Calculated properties

LiNbO$_2$ (space group R3m, no. 160); r2SCAN meta-GGA; unit-cell volume (hexagonal axes) 115.6 Å³; number of formula units Z 3; volume per atom 9.630 Å³
FeTlAlH$_6$ (space group C2/m, no. 12); r²SCAN+rVV10; unit cell volume (Z = 2) 212.8 Å³; volume per atom 11.82 Å³
2-MnP$_4$; RPBE; unit cell volume 149.2 Å³; number of formula units Z 2
Sr$_2$CaZnSn$_2$ (space group Pmc2$_1$, no. 26); HSE06 hybrid DFT; conventional cell volume (12 atoms) 371.0 Å³